DFT results

Crystal; Symmetry; Theory; Result
TiN; P6_3/mmc; DFT (r2SCAN); "total solar absorptance of an opaque surface 40 %; VLT (10 nm film) 40 %; hyperbolic bandwidth 0.00 eV; avg. Im ε_inter for λ from 800 to 2500 nm 14"
Ba2HgBi2; Cmc2_1; r2SCAN+rVV10; "total solar absorptance of an opaque surface 57 %; VLT (10 nm film) 24 %; hyperbolic bandwidth 0.00 eV; avg. Im ε_inter for λ from 800 to 2500 nm 6.4"
Ag2HgGeTe4; I-42m; r2SCAN+rVV10; "total solar absorptance of an opaque surface 66 %; VLT (10 nm film) 53 %; hyperbolic bandwidth 0.00 eV; avg. Im ε_inter for λ from 800 to 2500 nm 7.7"
C26H22N6S8; P-1; r2SCAN+rVV10; "total solar absorptance of an opaque surface 83 %; VLT (10 nm film) 84 %; hyperbolic bandwidth 0.45 eV; avg. Im ε_inter for λ from 800 to 2500 nm 1.0"
CsCd4Sb3; P4/mmm; r2SCAN+rVV10; "total solar absorptance of an opaque surface 57 %; VLT (10 nm film) 21 %; hyperbolic bandwidth 0.00 eV; avg. Im ε_inter for λ from 800 to 2500 nm 1.5"
NiRuSi2; P21; DFT (r2SCAN); "total solar absorptance of an opaque surface 53 %; VLT (10 nm film) 23 %; hyperbolic bandwidth 0.00 eV; avg. Im ε_inter for λ from 800 to 2500 nm 19"
ThCuPO; P4/nmm; DFT (r2SCAN); "total solar absorptance of an opaque surface 62 %; VLT (10 nm film) 30 %; hyperbolic bandwidth 0.00 eV; avg. Im ε_inter for λ from 800 to 2500 nm 3.7"
Sn2PO4; C2; r2SCAN+rVV10; "total solar absorptance of an opaque surface 63 %; hyperbolic bandwidth 3.29 eV; avg. Im ε_inter for λ from 800 to 2500 nm 0.00"
MgAgP; P6_3/mmc; DFT (r2SCAN); "total solar absorptance of an opaque surface 56 %; VLT (10 nm film) 22 %; hyperbolic bandwidth 0.00 eV; avg. Im ε_inter for λ from 800 to 2500 nm 7.0"
Rb2Tl2Te2Se; C2/m; r2SCAN+rVV10; "total solar absorptance of an opaque surface 64 %; VLT (10 nm film) 68 %; hyperbolic bandwidth 0.72 eV; avg. Im ε_inter for λ from 800 to 2500 nm 12"
PaHBr2; R3m; r2SCAN+rVV10; "total solar absorptance of an opaque surface 76 %; VLT (10 nm film) 92 %; hyperbolic bandwidth 0.08 eV; avg. Im ε_inter for λ from 800 to 2500 nm 8.6"